Simulation summary

Task: estimate the GGA-PBEsol result for MnNiO2 (Cmmm, No. 65).
Answer: density of states N(E) averaged over approximately EF ± 0.4 eV 0.572 states/eV per atom, spin polarisation near the Fermi level 16.83 %, maximum phonon frequency at Γ (simulation cell) 448.1 cm⁻¹ and maximum atom-resolved spin moment 3.832 Bohr magnetons

Q: What does r2SCAN + spin-orbit coupling give for holes in the valence band of M-niobia (I4/mmm, No. 139) (remark: The holes are so heavy that they may hop rather than move in bands, which the calculation assumes)?
A: The (S²σ/τ)_max at T = 300 K is 6.4 ×10¹⁰ W/(m K² s), the (S²σ/τ)_max at T = 600 K is 11 ×10¹⁰ W/(m K² s) and the (S²σ/τ)_max at T = 900 K is 14 ×10¹⁰ W/(m K² s).

Task: estimate the r²SCAN result for NiPtCuIn (F-43m, No. 216).
Answer: real part of the dielectric function at 633 nm -5.2 and optical dielectric constant (imaginary part, 633 nm) 15

Task: estimate the r²SCAN result for Ba2PdPt4Ge3 (P-4m2).
Answer: nearest-neighbour bond length d(Pt–Ge) 2.51 Å, nearest-neighbour bond length d(Pd–Pt) 2.67 Å and nearest-neighbour bond length d(Ba–Pt) 3.35 Å

Task: estimate the r2SCAN and r2SCAN+rVV10 result for AlPSe2S2 (P222, No. 16).
Answer: low-frequency dielectric constant 5.4

Task: estimate the r2SCAN with HSE06 band edges result for interstitial F in Rb2ThF6 (P-62m).
Answer: zero-phonon line for electron capture in charge state 0 6.54 eV, dFC (electron capture, initial charge state 0) 2.82 eV, luminescence peak if a centre of charge 0 captures an electron radiatively 3.72 eV and PL band width W(300 K) for electron capture by the 0 state 1.02 eV

Q: What does PET-OMat-S (machine-learned potential) give for TiTaCo2Si2 (Amm2) (-3.6% biaxial strain in the (010) plane, other dimensions held)?
A: The wavenumber of the lowest-lying optical phonon at the Brillouin zone centre (negative if imaginary) is 123.9 cm⁻¹.

Q: What does r²SCAN give for PZT 75/25 (Cm, No. 8) (remark: signs depend on the cell's orientation)?
A: The second-order NLO tensor element d11 is -6.54 pm/V, the second-order NLO tensor element d32 is 5.66 pm/V, the second-order NLO tensor element d31 is 2.60 pm/V, the second-order NLO tensor element d13 is -2.57 pm/V, the second-order NLO tensor element d12 is 0.95 pm/V and the second-order NLO tensor element d33 is 0.43 pm/V.